When CuAl2-type dichromium boride is calculated with HSE06, intrinsic part, bands filled at 300 K, the spin Hall conductivity in HSE06 is -473 ħ/e S/cm and the spin Hall conductivity in HSE06 with the spin along its own flow is 281 ħ/e S/cm.